Computed values

LiO4PV in Cmcm (at 600 K) was studied in r2SCAN+U, where its lattice thermal conductivity equals 6.9 W m⁻¹ K⁻¹, its κ_lat without phonon-isotope scattering equals 6.9 W m⁻¹ K⁻¹, its lattice thermal conductivity of a polycrystal with 100 nm grains equals 5.4 W m⁻¹ K⁻¹, its lattice contribution to the thermal diffusivity equals 1.9 mm²/s, its C_V equals 3.59 MJ/(m³ K) and its mode-heat-capacity-weighted average anharmonic linewidth as a percentage of frequency equals 5.0.
Within r²SCAN, Zn2InCr3S8 in R-3m (at 300 K) is found to have a lattice thermal conductivity along the a axis of 12 W m⁻¹ K⁻¹, a lattice thermal conductivity along [010] of 12 W m⁻¹ K⁻¹ and a lattice thermal conductivity along [001] of 11 W m⁻¹ K⁻¹.
magnesium indium aluminum sulfide (MgInAlS4) in I-4 (at 300 K) was studied in r²SCAN, where its lattice thermal conductivity equals 8.0 W m⁻¹ K⁻¹, its κ_lat without phonon-isotope scattering equals 8.0 W m⁻¹ K⁻¹, its lattice thermal conductivity of a polycrystal with 100 nm grains equals 3.6 W m⁻¹ K⁻¹, its lattice contribution to the thermal diffusivity equals 5.3 mm²/s, its C_V equals 1.50 MJ/(m³ K) and its mode-heat-capacity-weighted average anharmonic linewidth as a percentage of frequency equals 1.1.
O5Si2Sr in Cmce (at 600 K) was studied in r²SCAN, where its lattice thermal conductivity along the a axis equals 4.6 W m⁻¹ K⁻¹, its lattice thermal conductivity along [010] equals 3.8 W m⁻¹ K⁻¹ and its lattice thermal conductivity along [001] equals 1.9 W m⁻¹ K⁻¹.